Calculated properties

| crystal | space group | functional | result |
|---|---|---|---|
| Sr2Cu2ZnO2S2 | I4/mmm | r2SCAN | electron density-of-states effective mass 0.23 m_e; electron effective density of states (Nc) at 300 K 2.8e+18 cm^-3; energy difference between the first and second conduction bands 1.17 eV; hole mass 0.73 m_e; density-of-states mass m_d* for holes 1.8 m_e; effective density of states in the valence band at 300 K 5.8e+19 cm^-3 |
| Nd2(SO4)3 | C2/c | r2SCAN | electron density-of-states effective mass 4.0 m_e; electron effective density of states (Nc) at 300 K 2e+20 cm^-3; energy difference between the first and second conduction bands 0.00 eV; hole mass 9.4 m_e; density-of-states mass m_d* for holes 10 m_e; effective density of states in the valence band at 300 K 8e+20 cm^-3 |
| SmCu2O4 | C2/c | r2SCAN | electron density-of-states effective mass 1.6 m_e; electron effective density of states (Nc) at 300 K 5.2e+19 cm^-3; splitting between the lowest CB and the next like-spin CB 0.46 eV; hole mass 5.8 m_e; density-of-states mass m_d* for holes 8.5 m_e; effective density of states in the valence band at 300 K 6.2e+20 cm^-3 |
| NbVO4 | C222_1 | r²SCAN+U | electron density-of-states effective mass 1.5 m_e; electron effective density of states (Nc) at 300 K 4.4e+19 cm^-3; splitting between the lowest CB and the next like-spin CB 0.00 eV; energy distance to the bottom of the conduction band of opposite spin 0.05 eV; hole mass 1.3 m_e; density-of-states mass m_d* for holes 1.0 m_e |
| Zn3Mn2O7 | Cmc2_1 | r²SCAN+U | electron density-of-states effective mass 0.70 m_e; electron effective density of states (Nc) at 300 K 1.5e+19 cm^-3; splitting between the lowest CB and the next like-spin CB 0.23 eV; energy distance to the bottom of the conduction band of opposite spin 1.54 eV; hole mass 7.4 m_e; density-of-states mass m_d* for holes 7.9 m_e |
| C34H22N6O14Zn4 | P-1 | r²SCAN+rVV10 | electron density-of-states effective mass 8.8 m_e; electron effective density of states (Nc) at 300 K 6.6e+20 cm^-3; energy difference between the first and second conduction bands 0.41 eV; hole mass 17 m_e; density-of-states mass m_d* for holes 9.4 m_e; effective density of states in the valence band at 300 K 7.2e+20 cm^-3 |
| Li3Mg2PuO6 | C2/m | r2SCAN | electron density-of-states effective mass 22 m_e; electron effective density of states (Nc) at 300 K 2.5e+21 cm^-3; splitting between the lowest CB and the next like-spin CB 0.40 eV; hole mass 12 m_e; density-of-states mass m_d* for holes 9.3 m_e; effective density of states in the valence band at 300 K 7.1e+20 cm^-3 |
| Nb2Pd3Se8 | Pbam | r2SCAN | electron density-of-states effective mass 1.2 m_e; electron effective density of states (Nc) at 300 K 3.2e+19 cm^-3; energy difference between the first and second conduction bands 0.02 eV; hole mass 1.6 m_e; density-of-states mass m_d* for holes 2.4 m_e; effective density of states in the valence band at 300 K 9.3e+19 cm^-3 |
| La(CN2)F | P2_1/m | r2SCAN | electron density-of-states effective mass 1.4 m_e; electron effective density of states (Nc) at 300 K 4.3e+19 cm^-3; energy difference between the first and second conduction bands 0.51 eV; hole mass 1.1 m_e; density-of-states mass m_d* for holes 1.3 m_e; effective density of states in the valence band at 300 K 3.9e+19 cm^-3 |
| La2Th2O7 | P-4m2 | r2SCAN | electron density-of-states effective mass 0.95 m_e; electron effective density of states (Nc) at 300 K 2.3e+19 cm^-3; energy difference between the first and second conduction bands 1.24 eV; hole mass 4.1 m_e; density-of-states mass m_d* for holes 11 m_e; effective density of states in the valence band at 300 K 9.5e+20 cm^-3 |
| BiCoVO5 | P-1 | r²SCAN+U | electron density-of-states effective mass 7.1 m_e; electron effective density of states (Nc) at 300 K 4.7e+20 cm^-3; splitting between the lowest CB and the next like-spin CB 0.01 eV; hole mass 3.7 m_e; density-of-states mass m_d* for holes 4.7 m_e; effective density of states in the valence band at 300 K 2.6e+20 cm^-3 |
| RbCoCrF6 | C2/m | r²SCAN+U | electron density-of-states effective mass 4.8 m_e; electron effective density of states (Nc) at 300 K 2.6e+20 cm^-3; splitting between the lowest CB and the next like-spin CB 0.62 eV; energy distance to the bottom of the conduction band of opposite spin 1.21 eV; hole mass 29 m_e; density-of-states mass m_d* for holes 15 m_e |
| Fe5O2F8 | P2_1/c | r²SCAN+U | electron density-of-states effective mass 14 m_e; electron effective density of states (Nc) at 300 K 1.4e+21 cm^-3; splitting between the lowest CB and the next like-spin CB 0.00 eV; energy distance to the bottom of the conduction band of opposite spin 1.88 eV; hole mass 40 m_e; density-of-states mass m_d* for holes 14 m_e |
| Ce2(CN2)NCl | Cmmm | r2SCAN | electron density-of-states effective mass 2.7 m_e; electron effective density of states (Nc) at 300 K 1.1e+20 cm^-3; splitting between the lowest CB and the next like-spin CB 0.11 eV; energy distance to the bottom of the conduction band of opposite spin 0.11 eV; hole mass 32 m_e; density-of-states mass m_d* for holes 8.3 m_e |
| C15H14BrMnN2O3S | P-1 | r²SCAN+rVV10 | electron density-of-states effective mass 8.8 m_e; electron effective density of states (Nc) at 300 K 6.5e+20 cm^-3; energy difference between the first and second conduction bands 0.09 eV; hole mass 44 m_e; density-of-states mass m_d* for holes 11 m_e; effective density of states in the valence band at 300 K 8.7e+20 cm^-3 |
| Na4In3AlS8 | R-3m | r2SCAN | electron density-of-states effective mass 0.72 m_e; electron effective density of states (Nc) at 300 K 1.5e+19 cm^-3; energy difference between the first and second conduction bands 0.00 eV; hole mass 0.91 m_e; density-of-states mass m_d* for holes 6.3 m_e; effective density of states in the valence band at 300 K 3.9e+20 cm^-3 |